First-principles data

NbAgCs2S4 [Fddd]
functional: r2SCAN+rVV10
principal EFG component Vzz at the Cs site: 6.95 ×10²¹ V/m²
η of the EFG at Cs: 0.97
unsigned quadrupole coupling constant (QCC) of Cs: 0.576 MHz
maximum cesium nuclear quadrupole resonance (NQR) frequency: 0.111 MHz
principal EFG component Vzz at the Ag site: -5.34 ×10²¹ V/m²
η of the EFG at Ag: 0.20